formula; space group; case; theory; remark; result
K2NiF4-type Ba₂ZrS₄; -; niobium substituting for zirconium; r2SCAN+rVV10 with HSE06 band edges; "further charges may be stable; The perfect crystal gains by a distortion that a defect or a carrier set off in another calculation, so it is probably unstable at 0 K, and these numbers are for the undistorted form"; "zero phonon line (hole capture at charge 0) 0.98 eV; relaxation energy (hole capture at charge 0) 0.31 eV; mean phonon energy (hole capture at charge 0) 31 meV; lower bound on the Huang Rhys factor (hole capture at charge 0) 10.3; classical barrier to nonradiative capture (hole capture at charge 0) 0.35 eV; emission peak if radiative (hole capture at charge 0) 0.67 eV"
rutile titania; -; rhodium substituting for titanium; DD-RSH-CAM; further charges may be stable; "zero phonon line (electron capture at charge 0) 2.72 eV; relaxation energy (electron capture at charge 0) 0.76 eV; mean phonon energy (electron capture at charge 0) 87 meV; lower bound on the Huang Rhys factor (electron capture at charge 0) 8.7; classical barrier to nonradiative capture (electron capture at charge 0) 1.27 eV; emission peak if radiative (electron capture at charge 0) 1.96 eV"
tetragonal Be₂GeSiP₄; I4̄, no. 82; missing germanium atom; r2SCAN with HSE06 band edges; further charges may be stable; "zero phonon line (hole capture at charge 0) 0.82 eV; relaxation energy (hole capture at charge 0) 0.32 eV; mean phonon energy (hole capture at charge 0) 33 meV; lower bound on the Huang Rhys factor (hole capture at charge 0) 9.6; classical barrier to nonradiative capture (hole capture at charge 0) 0.20 eV; emission peak if radiative (hole capture at charge 0) 0.50 eV"
cotunnite HfO2; Pnma; interstitial Hf; r2SCAN with HSE06 band edges; further charges may be stable; "zero phonon line (hole capture at charge +3) 2.58 eV; relaxation energy (hole capture at charge +3) 1.16 eV; emission peak if radiative (hole capture at charge +3) 1.42 eV; emission width at 300 K (hole capture at charge +3) 0.63 eV"
cubic Sr₂CoTaO₆; Fm3̄m, no. 225; missing oxygen atom; r2SCAN with HSE06 band edges; further charges may be stable; "zero phonon line (electron capture at charge +2) 2.11 eV; relaxation energy (electron capture at charge +2) 0.65 eV; mean phonon energy (electron capture at charge +2) 73 meV; lower bound on the Huang Rhys factor (electron capture at charge +2) 8.8; classical barrier to nonradiative capture (electron capture at charge +2) 0.82 eV; emission peak if radiative (electron capture at charge +2) 1.46 eV"
orthorhombic bismuth oxide iodate; Pca2₁, no. 29; chlorine substituting for oxygen, site 4a at 0.15 0.7 0.23; r2SCAN+rVV10 with HSE06 band edges; -; "zero phonon line (hole capture at charge -1) 2.38 eV; relaxation energy (hole capture at charge -1) 0.95 eV; mean phonon energy (hole capture at charge -1) 43 meV; classical barrier to nonradiative capture (hole capture at charge -1) 0.54 eV; emission peak if radiative (hole capture at charge -1) 1.43 eV; emission width at 300 K (hole capture at charge -1) 0.58 eV"
3R-molybdenum sulfide selenide; -; chromium substituting for molybdenum; r2SCAN+rVV10 with HSE06 band edges; -; "zero phonon line (hole capture at charge -1) 0.80 eV; mean phonon energy (hole capture at charge -1) 28 meV"
monoclinic zirconium oxide; P2₁/c, no. 14; silver substituting for zirconium; HSE06 hybrid DFT; -; "zero phonon line (hole capture at charge -3) 2.83 eV; relaxation energy (hole capture at charge -3) 1.10 eV; mean phonon energy (hole capture at charge -3) 57 meV; lower bound on the Huang Rhys factor (hole capture at charge -3) 19.2; classical barrier to nonradiative capture (hole capture at charge -3) 0.68 eV; emission peak if radiative (hole capture at charge -3) 1.73 eV"
SiSe2; P21/c; Mn on Si's site, site 4e at 0.12 0.06 0.12; r2SCAN+rVV10 with HSE06 band edges; -; "zero phonon line (electron capture at charge 0) 1.92 eV; relaxation energy (electron capture at charge 0) 0.42 eV; mean phonon energy (electron capture at charge 0) 27 meV; lower bound on the Huang Rhys factor (electron capture at charge 0) 15.6; emission peak if radiative (electron capture at charge 0) 1.50 eV"
monoclinic LiTiF₅; C2/c, no. 15; fluorine self-interstitial; r2SCAN with HSE06 band edges; -; zero phonon line (electron capture at charge 0) 4.34 eV
BaMg3TiN4; Cm; Al on Mg's site, site 2a at 0.65 0 0.83; r2SCAN with HSE06 band edges; further charges may be stable; zero phonon line (hole capture at charge 0) 3.02 eV
orthorhombic strontium stannate; Pnma, no. 62; missing strontium atom; r2SCAN with HSE06 band edges; -; "zero phonon line (electron capture at charge -1) 2.21 eV; relaxation energy (electron capture at charge -1) 1.00 eV; mean phonon energy (electron capture at charge -1) 49 meV; lower bound on the Huang Rhys factor (electron capture at charge -1) 20.3; classical barrier to nonradiative capture (electron capture at charge -1) 0.36 eV; emission peak if radiative (electron capture at charge -1) 1.21 eV"
4H-silicon carbide; -; cobalt substituting for carbon, site 2a at 0 0 0.19; HSE06 hybrid DFT; -; "zero phonon line (hole capture at charge 0) 2.29 eV; relaxation energy (hole capture at charge 0) 0.57 eV; mean phonon energy (hole capture at charge 0) 58 meV; lower bound on the Huang Rhys factor (hole capture at charge 0) 9.8; classical barrier to nonradiative capture (hole capture at charge 0) 1.30 eV; emission peak if radiative (hole capture at charge 0) 1.72 eV"
rhombohedral magnesium sulphide; R3m, no. 160; missing sulfur atom, site 3a at 0 0 0.31; r2SCAN with HSE06 band edges; -; "zero phonon line (hole capture at charge +1) 2.42 eV; relaxation energy (hole capture at charge +1) 1.37 eV; mean phonon energy (hole capture at charge +1) 27 meV; lower bound on the Huang Rhys factor (hole capture at charge +1) 51.5; classical barrier to nonradiative capture (hole capture at charge +1) 0.20 eV; emission peak if radiative (hole capture at charge +1) 1.05 eV"
bixbyite indium sesquioxide; -; strontium substituting for indium, site 8a at 0 0 0; r2SCAN with HSE06 band edges; -; "zero phonon line (electron capture at charge 0) 1.68 eV; relaxation energy (electron capture at charge 0) 0.85 eV; mean phonon energy (electron capture at charge 0) 50 meV; lower bound on the Huang Rhys factor (electron capture at charge 0) 17.2; classical barrier to nonradiative capture (electron capture at charge 0) 0.20 eV; emission peak if radiative (electron capture at charge 0) 0.83 eV"
celestine (strontium sulfate); Pnma, no. 62; thulium substituting for strontium; r2SCAN with HSE06 band edges; -; "zero phonon line (hole capture at charge -3) 5.64 eV; relaxation energy (hole capture at charge -3) 2.63 eV; mean phonon energy (hole capture at charge -3) 30 meV; classical barrier to nonradiative capture (hole capture at charge -3) 0.86 eV; emission peak if radiative (hole capture at charge -3) 3.01 eV; emission width at 300 K (hole capture at charge -3) 0.92 eV"